Fe(CO3)(SO4) [P-1] by r2SCAN+U+rVV10 -> incompressibility 27 GPa